Ca4 In5 Y1 (space group P4/mmm, No. 123) / r²SCAN / ε2^inter(0.5 eV) 38 / ε2^inter(0.75 eV) 20 / ε2^inter(1 eV) 17 / ε2^inter(1.25 eV) 19 / ε2^inter(1.5 eV) 20 / ε2^inter(2 eV) 19
Hf2 N1 Nb1 Zr1 (space group P4/mmm, No. 123) / r²SCAN / ε2^inter(3 eV) 16 / ε2^inter(5 eV) 7.3
B3 Nb4 Sn1 (space group P6_3/mmc, No. 194) / r²SCAN / ε2^inter(0.5 eV) 38 / ε2^inter(0.75 eV) 31 / ε2^inter(1 eV) 35 / ε2^inter(1.25 eV) 29 / ε2^inter(1.5 eV) 22 / ε2^inter(2 eV) 22
Zr12In3Ga (space group P4/mmm) / r²SCAN / ε2^inter(0.5 eV) 67 / ε2^inter(0.75 eV) 66 / ε2^inter(1 eV) 50 / ε2^inter(1.25 eV) 39 / ε2^inter(1.5 eV) 30 / ε2^inter(2 eV) 21
In1 La4 (space group I4/m, No. 87) / r²SCAN / ε2^inter(3 eV) 8.7 / ε2^inter(5 eV) 4.3
In2 Pd3 Sc1 (space group P4/mmm, No. 123) / r²SCAN / ε2^inter(3 eV) 10 / ε2^inter(5 eV) 9.1
Co2 Ni1 W1 (space group I4/mmm, No. 139) / r²SCAN / ε2^inter(3 eV) 37 / ε2^inter(5 eV) 9.3
Ga2 H2 Yb1 (space group P-3m1, No. 164) / r²SCAN / ε2^inter(0.5 eV) 23 / ε2^inter(0.75 eV) 20 / ε2^inter(1 eV) 17 / ε2^inter(1.25 eV) 11 / ε2^inter(1.5 eV) 10 / ε2^inter(2 eV) 14
La3Mg2Ge4 (space group C2/m) / r²SCAN / ε2^inter(3 eV) 17 / ε2^inter(5 eV) 7.8
Au3 Zn2 Zr1 (space group P-3m1, No. 164) / r²SCAN / ε2^inter(0.5 eV) 107 / ε2^inter(0.75 eV) 59 / ε2^inter(1 eV) 49 / ε2^inter(1.25 eV) 32 / ε2^inter(1.5 eV) 26 / ε2^inter(2 eV) 18
B1 Nd1 Pt2 (space group P6_222, No. 180) / r²SCAN / ε2^inter(0.5 eV) 31 / ε2^inter(0.75 eV) 37 / ε2^inter(1 eV) 39 / ε2^inter(1.25 eV) 32 / ε2^inter(1.5 eV) 27 / ε2^inter(2 eV) 18
Co1 Pt1 Sc2 (space group P4/mmm, No. 123) / r²SCAN / ε2^inter(3 eV) 13 / ε2^inter(5 eV) 9.1
Ba1 P2 W2 (space group I4/mmm, No. 139) / r²SCAN / ε2^inter(3 eV) 20 / ε2^inter(5 eV) 7.9
Ni1 S4 Zr2 (space group Fd-3m, No. 227) / r²SCAN / ε2^inter(3 eV) 9.6 / ε2^inter(5 eV) 6.4
Pd6Cu5Sn (space group Cmmm) / r²SCAN / ε2^inter(3 eV) 9.9 / ε2^inter(5 eV) 5.5
Ga1 Nb2 Pd9 (space group P4/mmm, No. 123) / r²SCAN / ε2^inter(0.5 eV) 35 / ε2^inter(0.75 eV) 31 / ε2^inter(1 eV) 36 / ε2^inter(1.25 eV) 40 / ε2^inter(1.5 eV) 45 / ε2^inter(2 eV) 41